First-principles data

compound  space group  method  plasma energy of the free electrons [eV]
tetragonal Ti₃Si₂  P4/mbm  r²SCAN, from the optical spectrum  3.46